Within DFT-PBE, BeHg3Te4 (P-43m, #215) is found to have a ΔH_mix relative to HgTe (F-43m) and BeTe (F-43m) of 37.19 meV per atom.